First-principles data

Cu3MnTe2S2 (space group Cmm2) | r²SCAN | cell volume: 356.5 Å³ | number of atoms in the cell: 16 | volume per atom: 22.28 Å³
PbSi5C6 (space group P3m1) | GFN1-xTB (tight binding) | cell volume: 145.9 Å³ | number of formula units Z: 1 | volume per atom: 12.16 Å³
ZrTi3Ni4Ge4 (space group P-43m) | HSE | cell volume: 182.2 Å³ | number of formula units Z: 1
Ca2RhPdSn4 (space group Amm2) | r²SCAN | cell volume (Z = 2): 363.2 Å³
Cu2Al (space group P-62m) | r²SCAN | cell volume: 112.4 Å³ | number of atoms in the cell: 9 | volume per atom: 12.49 Å³
NaPt3Tl2 (space group P6_3/mmc) | r²SCAN+rVV10 | cell volume: 253.4 Å³ | number of formula units Z: 2
CaNi2GeSi (space group P4/nmm) | GGA-PBEsol | cell volume (10 atoms): 153.0 Å³
cubic HfO2 (space group Fm-3m) | GGA-PBE (remark: doubtful) | cell volume (12 atoms): 132.3 Å³
Sc2O (space group I41/amd) | MACE-MPA-0 (machine-learned potential) | cell volume (12 atoms): 189.8 Å³
Li2Ba2LaN3 (space group P3m1) | rev-vdW-DF2 | cell volume: 160.3 Å³ | number of atoms in the cell: 8 | volume per atom: 20.04 Å³
NaBiSn3(PO4)6 (space group R3) | r²SCAN+rVV10 | cell volume (hexagonal axes): 1384 Å³ | number of formula units Z: 3
PbGe2Te3 (space group Cm) | GGA-PBEsol | cell volume (Z = 2): 345.4 Å³
L10 PtHg | r²SCAN0 | cell volume: 34.64 Å³ | number of atoms in the cell: 2
WMo2Pt2 (space group I4mm) | EAM (force field) (remark: doubtful: it relaxed to a cell whose proportions differ from the given one's by over 8%) | cell volume: 158.3 Å³ | number of formula units Z: 2 | volume per atom: 15.83 Å³
Cd2InSbO2 (space group I4/mmm) | CHGNet 0.3.0 (machine-learned potential) (remark: doubtful: it relaxed to a cell whose proportions differ from the given one's by over 8%) | cell volume (12 atoms): 251.2 Å³ | volume per atom: 20.94 Å³
SnSiTe (space group P4/nmm) | rev-vdW-DF2 | cell volume (6 atoms): 158.5 Å³ | volume per atom: 26.41 Å³
Cu2HgGeSeS2Te (space group Cm) | r²SCAN | cell volume (Z = 2): 364.9 Å³ | volume per atom: 22.81 Å³
Sn4SeS7 (space group P3m1) | PBE+D3(BJ) | cell volume: 275.1 Å³ | number of formula units Z: 1 | volume per atom: 22.92 Å³
InBN2 (space group R3m) | GGA-PBEsol | cell volume (hexagonal axes, 12 atoms): 125.0 Å³
Ni3In2Te2 (space group C2/m) | r²SCAN | cell volume (Z = 2): 271.6 Å³ | volume per atom: 19.40 Å³
RhInSn (space group I4/mmm) | r²SCAN | cell volume (12 atoms): 253.0 Å³
PtOS (space group P4/nmm) | PBE+D3(BJ) | cell volume (Z = 2): 75.55 Å³ | volume per atom: 12.59 Å³
VCrW (space group I4mm) | r²SCAN+rVV10 | cell volume: 80.09 Å³ | number of atoms in the cell: 6
Na2Ge4O9 (space group Pca2_1) | GGA-PBEsol | cell volume: 735.8 Å³ | number of atoms in the cell: 60 | volume per atom: 12.26 Å³